Simulation summary

Q: What does r²SCAN give for CaLaAg4 (space group Imm2, #44)?
A: The mean atoms-in-molecules (AIM) basin volume for Ca is 15.2 Å3, the mean atoms-in-molecules (AIM) basin volume for La is 24.2 Å3 and the mean atoms-in-molecules (AIM) basin volume for Ag is 25.8 Å3.

Q: What does PET-OMat-S (machine-learned potential) give for AgSnBi (space group F-43m, #216)?
A: The enthalpy of formation is 0.1 eV per atom.

Task: estimate the r²SCAN result for ScCu3 (space group Pmmn, #59).
Answer: main component V_zz of the EFG tensor at Sc 1.03 ×10²¹ V/m², quadrupole asymmetry parameter for scandium 0.34, abs(C_Q) for Sc 5.49 MHz and highest Sc NQR frequency 1.16 MHz

Task: estimate the r2SCAN shifted to the HSE06 gap result for silicon (space group Cm, #8).
Answer: calculated absorption onset energy minus bandgap 0.68 eV, threshold energy for direct absorption of 10 per micrometer 2.73 eV, α at 589 nm (direct transitions only) 0.058 per μm and ideal solar conversion efficiency of a 0.5 micron thick PV cell without phonon-assisted absorption 10.6 %

Task: estimate the r2SCAN with spin–orbit coupling result for hole-type charge carriers in Mg2ZnTeO6 (space group R3, #146).
Answer: maximum S²σ/τ at 300 K 23 ×10¹⁰ W/(m K² s), maximum S²σ/τ at 600 K 28 ×10¹⁰ W/(m K² s) and maximum S²σ/τ at 900 K 27 ×10¹⁰ W/(m K² s)

Task: estimate the r²SCAN result for Ni5Tl (space group Cmmm, #65) (remark: doubtful: the result may have an error that comes from the set-up or the analysis).
Answer: lowest zone-centre optic mode frequency (negative when imaginary) -150.4 1/cm

Task: estimate the r²SCAN result for La2Zn6Ge3 (space group P-62m, #189).
Answer: single-crystal elastic constant C11 163 GPa, single-crystal elastic constant C12 43.3 GPa, single-crystal elastic constant C13 44.5 GPa, single-crystal elastic constant C33 149 GPa and single-crystal elastic constant C44 56.2 GPa

Task: estimate the PBE result for corundum-type vanadium sesquioxide (space group R-3c, #167).
Answer: bulk elastic modulus 206 GPa
Experimentally, it has a bulk modulus of 165.79 GPa (α-Al2O3 type (trigonal), single crystal, 273 K, isothermal, Hill average, ultrasonic pulse).

Task: estimate the r²SCAN result for V4Ru5Ga (space group P4/mmm, #123).
Answer: enthalpy of formation -0.4 eV per atom

Q: What does r2SCAN+D3(BJ) give for a (11-20)-oriented surface of Cu3Al4 (space group R-3m, #166) (4.2 Å thick film) (remark: doubtful)?
A: The D(E) averaged from about 0.2 eV below to about 0.2 eV above E_F is 0.550 states/eV per atom.

Task: estimate the r²SCAN result for Ag2(NH3)(N5)2 (space group P2_1/c, #14).
Answer: single-crystal elastic constant C11 50.2 GPa, single-crystal elastic constant C12 30.0 GPa, single-crystal elastic constant C13 19.5 GPa, single-crystal elastic constant C22 37.1 GPa, single-crystal elastic constant C23 15.8 GPa and single-crystal elastic constant C33 20.5 GPa

Task: estimate the r²SCAN result for Sc2Mn2Fe15 (space group R-3m, #166).
Answer: orbital-resolved DOS at E_F for Sc 3d (eV⁻¹ per Sc atom) 0.43, orbital-resolved DOS at E_F for Mn 3d (eV⁻¹ per Mn atom) 0.63 and orbital-resolved DOS at E_F for Fe 3d (eV⁻¹ per Fe atom) 0.59